## Na₂S₅(110)/MoSe₂(0001) junction
r²SCAN+rVV10 results
work per unit area to separate the interface into two free surfaces: 0.204 J/m^2
smallest cross-interface atomic separation: 3.03 Å
interface dipole potential: -0.281 eV